We ran r2SCAN+rVV10 on RuIrSb$_6$ [#12] and found that its ΔH$_f$ is -0.26 eV atom⁻¹.